DFT results

When MgCu2SnSe4 (No. 82) is calculated with r2SCAN, the unit cell volume (16 atoms) is 384.0 Å³.
When half-Heusler titanium nickel tin (No. 216) is calculated with r2SCAN+rVV10, the volume of the unit cell is 204.0 Å³, the number of formula units Z is 4 and the volume per atom is 17.00 Å³.
When BaTiP2O8 (No. 164) is calculated with HSE06, the volume of the conventional unit cell (12 atoms) is 169.6 Å³ and the volume per atom is 14.13 Å³.
We ran r2SCAN+rVV10 on Li8PbCd4Sn3Te16 (No. 6) and found that its cell volume V is 1046 Å³ and its number of atoms in the cell is 32.